BiNi$_2$Mg (P4/mmm) was studied in r2SCAN+rVV10, where its V/N equals 15.6 Å^3/atom.
Within r2SCAN+rVV10, ordered Sr$_{0.5}$Ca$_{0.5}$Te (R$\bar{3}$m) is found to have an average self-force constant of Sr of 67 N/m, an average self-force constant of Ca of 60 N/m and an average self-force constant of Te of 71 N/m.
Within r2SCAN, Zn$_4$Au$_5$ (P6$_3$/mcm) is found to have a ħω_p of 6.27 eV, a √⟨v_F²⟩ of 10.4 ×10⁵ m/s, a ρ$_{0λ}$ product of 13.9 ×10⁻¹⁶ Ω m², a lowest Drude plasma frequency of 6.25 eV, a largest principal plasma frequency of 6.29 eV and a ρλ along the most favorable axis of 13.1 ×10⁻¹⁶ Ω m².
Within r2SCAN+rVV10, Na2AgInBr6 (R3) is found to have an E_above_hull of 23 meV per atom, a cohesive energy per atom of 2.88 eV/atom and a ρ of 4.41 g cm⁻³.
Ba3ScTi2O9 (P-3m1) was studied in r2SCAN, where its V/N equals 13.4 Å^3/atom.
Within r2SCAN, Ti3Co (I-42m) is found to have a V$_{zz}$(Co) of 4.79 ×10²¹ V/m², an electric field gradient asymmetry η at the cobalt nucleus of 0.86, a modulus of the cobalt nuclear quadrupole coupling e²Qq/h of 48.7 MHz and a highest ν$_{NQR}$(Co) of 9.60 MHz.
Within r2SCAN with HSE06 band edges, YIn/AlGaN$_2$(0001) (remark: this method failed its lab check) is found to have an electron injection barrier of 1.26 eV and a hole injection barrier of 2.93 eV.
193Ir Mössbauer spectroscopy of IrFe$_3$Ta$_2$ (P6$_3$/mmc) was studied in r2SCAN, where its Ir isomer shift δ (vs. Ir metal) equals 1.74 mm/s.
Within r2SCAN+U, fresnoite-type Na$_2$VO$_8$P$_2$ (remark: has imaginary modes; without LO-TO splitting) is found to have a highest optical phonon frequency at Γ of 1224 cm⁻¹.
InCu$_2$Te$_3$ (Cc) was studied in r2SCAN+rVV10, where its V/N equals 27.8 Å^3/atom.
RuW$_4$V$_5$ (P4/mmm) was studied in r2SCAN, where its elastic shear modulus equals 88.6 GPa, its modulus of elasticity in tension equals 239 GPa, its ν equals 0.35, its ρ equals 12.7 g cm⁻³, its bulk modulus −V(∂P/∂V) equals 264 GPa and its universal elastic anisotropy (A$_U$) equals 0.49.
K$_2$Ni(CO$_3$)$_2$·4H$_2$O (P2$_1$/c) was studied in r2SCAN+U+rVV10, where its E_above_hull equals 0.0 meV per atom and its ρ equals 2.43 g cm⁻³.